First-principles data

We ran DFT-r2SCAN on VH₂ (vanadium hydride) (space group No. 139) and found that its interband contribution to ε_2 at 3 eV is 8.5 and its interband contribution to ε_2 at 5 eV is 5.0. When TaHPo2 (space group R3m) is calculated with r2SCAN shifted to the HSE06 gap with spin–orbit coupling, the ordinary-ray index of refraction at a wavelength of 589 nm is 5.19 and the refractive index for 589 nm light polarised parallel to the c-axis is 3.79. When a (101̄)-oriented surface of Cl12 H10 N2 S16 Th1 W6 (space group No. 2) (against: water) is calculated with r2SCAN+rVV10 (remark: about 0.8 eV more on a face of like energy), the depth of the valence band maximum below the vacuum level in semilocal DFT is 5.48 eV and the depth of the conduction band minimum below the vacuum level in semilocal DFT is 3.22 eV. We ran DFT-r2SCAN on ordered ZnSe₀.₅S₀.₅ (space group No. 160) and found that its largest linear electro-optic coefficient is 2.45 pm/V, its maximum n³r is 35.1 pm/V and its max. EO figure of merit n³r/ε_r (ε_r parallel to the field) is 3.89 pm/V.